Within DFT-r2SCAN, Sn4Ni8CaSr [I422] ((110) in-plane biaxial strain of +2.4%) is found to have a strain normal to the (110) plane of -3.003 %.